KNdTe2 in R-3m | r2SCAN+rVV10 | F_vib including zero-point energy at 50 K: 17 meV/atom | F_vib including zero-point energy at 100 K: 10 meV/atom | F_vib including zero-point energy at 200 K: -20 meV/atom | F_vib including zero-point energy at 298 K: -62 meV/atom | F_vib including zero-point energy at 600 K: -234 meV/atom | F_vib including zero-point energy at 1000 K: -523 meV/atom
C10H8B2N4F4 in C2/m | r2SCAN+rVV10 | ⟨q_Bader⟩(C): 0.29 e | ⟨q_Bader⟩(H): 0.12 e | ⟨q_Bader⟩(B): 2.43 e | ⟨q_Bader⟩(N): -1.31 e | ⟨q_Bader⟩(F): -0.86 e
Sr4RhNbO8 in Cmmm | r2SCAN | Pugh's ductility index (B/G): 1.88 | longitudinal speed of sound: 6.51 km s⁻¹ | sound velocity vT (shear mode): 3.63 km s⁻¹ | vm: 4.05 km s⁻¹ | Debye temperature TD: 499 K | κ_min: 1.3 W/m-K
HfTa2Si in Cmcm | r2SCAN | C44: 94.9 GPa | C55: 117 GPa | C66: 81.8 GPa
Ta4Ir5Ga in Pmmm | r2SCAN | calculated band gap: 0.00 eV
TiAl3-type Pd3In in I4/mmm | r2SCAN | cell volume per atom: 16.0 Å3/atom
Sr3GeTe4 in Pmn21 | r2SCAN+rVV10 shifted to the HSE06 gap | refractive index at 589 nm for light polarized along a: 3.08 | b-axis refractive index at 589 nm: 3.00 | n (E ∥ c, λ = 589 nm): 3.00
HgZn3S3Se in R3m | PBEsol | lowest zone-centre optic mode frequency (negative when imaginary): 28.35 cm^-1
La2IrPd3Sn4 in P-4m2 | r2SCAN | reflectance (λ = 450 nm): 36 % | reflectance (λ = 550 nm): 52 % | reflectance (λ = 633 nm): 52 % | reflectance (λ = 650 nm): 54 %
CaY2Zn in P4mm | r2SCAN | maximum local spin magnetic moment μ_spin within a sphere: 0.49 Bohr magnetons
CaAuZnAl2 in I4mm | r2SCAN | worst-axis resistivity scaling figure of merit ρ0 × λ: 13.4 ×10⁻¹⁶ Ω m²
Ac5Pu2S12 in C2/m | r2SCAN+rVV10 | calculated Eg^dir: 0.80 eV
In8Bi7Sb in F-43m | r2SCAN+rVV10 | ΔHf: -0.06 eV per atom
InSbTe3 in R3m | r2SCAN+rVV10 | shear modulus G: 10.9 GPa | Young's modulus of elasticity: 29.3 GPa | Poisson's ratio (μ): 0.34 | density: 6.40 g/cm^3 | incompressibility K: 27.7 GPa | universal anisotropy: 2.1
fergusonite lutetium tantalate in C2/c, (010) surface plane | r2SCAN | surface energy σ: 0.79 J/m2
AgIn2Ga in P4/mmm | r2SCAN | ΔHf: 0.06 eV per atom